First-principles data

Ca5As8 (C2/m)
functional: r2SCAN+rVV10
mean atomic volume: 25.1 Å3/atom